DFT results

1. VCr2Mn (F-43m): PBEsol+DMFT electronic heat capacity coefficient γ 12.608 mJ/(mol K²)
2. V₂GaC (P6₃/mmc, hexagonal): PBEsol+DMFT electronic heat capacity coefficient γ 6.664 mJ/(mol K²)